Simulation summary

* RaZn2O3 [I4/mmm]: r²SCAN calculated VBM–CBM gap 1.67 eV
* TaMo2 [P-3m1], Mn substituting for Mo (next to 2 Mo and 6 Ta), 1 in 24: HSE substitution energy 1.96 eV
* W$_{5}$Co [Cmmm, orthorhombic], uniaxially strained by -0.75% along [100]: HSE (remark: doubtful) V/N 15.2 Å3/atom
* NaBa3NbO6 [R-3c], at 300 K: r²SCAN cubic force at classical thermal amplitudes (% of harmonic) 18, percentage contribution of four-phonon processes to the scattering of heat-carrying phonons 6, 100 × κ$_{C}$/(κ$_{P}$ + κ$_{C}$) 10
* KNaTl2Br8 [I-4]: r2SCAN+rVV10 distance to the convex hull 16 meV/atom, cohesive energy of the solid 2.56 eV per atom, density 4.68 g/cm^3, energy of formation including the spin-orbit interaction -1.004 eV per atom
* Y$_{4}$Ni$_{3}$C$_{5}$ [C2/m, monoclinic]: r²SCAN CIE L* 71, colour parameter a* 2, CIELAB b* (+ yellow, − blue) 4, C*$_{ab}$ 5
* YIr3B4 [P63/m]: r²SCAN plasma energy 1.94 eV, square root of the mean-square Fermi velocity 3.93 ×10⁵ m/s, ρ·λ 54.7 ×10⁻¹⁶ Ω m², lowest Drude plasma frequency 1.79 eV, plasma frequency along the direction where it is highest 2.22 eV, resistivity–mean free path product along the best axis 46.0 ×10⁻¹⁶ Ω m²
* lithium thioantimonate [P$\bar{4}$3m, cubic]: GGA-PBEsol lowest zone-center optical phonon frequency (negative if imaginary) 113.8 cm^-1
* K$_{2}$SnSe$_{3}$ [P$\bar{1}$, triclinic]: r2SCAN+rVV10 electric field gradient V$_{zz}$ at Sn -11.8 ×10²¹ V/m², η of the EFG at Sn 0.99
* Sr6Y2Al4O15 [C2], Mg on Al's site, site 4c at 0.19 0.05 0.76, in the growth that favours it most: r2SCAN with HSE06 band edges formation energy (E$_{F}$ = E$_{g}$/2) 0.19 eV
* SrZrN$_{2}$(10$\bar{1}$4) (R$\bar{3}$m)/GdAlO$_{3}$(100) (Pnma) junction: r2SCAN+rVV10 work of separation W$_{sep}$ 1.41 J/m2, shortest interatomic distance across the interface 2.27 angstrom, interface dipole potential -1.14 eV
* P-4m2 InGaP2(100) [zincblende (110)] on Fm-3m Tl2PtCl6(110): r2SCAN+rVV10 with HSE06 band edges valence-band edge of InGaP$_{2}$ above that of Tl$_{2}$PtCl$_{6}$ 1.10 eV, conduction-band edge of InGaP$_{2}$ above that of Tl$_{2}$PtCl$_{6}$ 0.32 eV
* HfNbMn$_{3}$Al [P6$_{3}$mc, hexagonal], double counting: fixed, bands: r2scan, kelvin: 600: r2SCAN+DMFT at 600 K with a fixed double counting proportion of states on the magnetic ions at the poorer edge of the DMFT band gap, defined as 0 if the gap is absent or set by a broad band 0.00 %
* Li$_{2}$Ga [Cmcm, orthorhombic]: GGA-PBEsol lowest zone-center optical phonon frequency (negative if imaginary) 70.21 cm^-1
* Hf$_{2}$WCr$_{3}$ [R$\bar{3}$m, rhombohedral]: r²SCAN Cr–Cr nearest-neighbor distance 2.55 angstrom, shortest W–Cr distance 2.56 angstrom, shortest Hf–W distance 2.99 angstrom
* Cd$_{5}$ZnSeS$_{3}$Te$_{2}$ [Cm, monoclinic], -1% (010) biaxial strain: HISS+SOC calculated minimum direct band gap 1.668 eV, strain energy 1.472 meV/atom, mean biaxial stress (tension positive) -0.849 GPa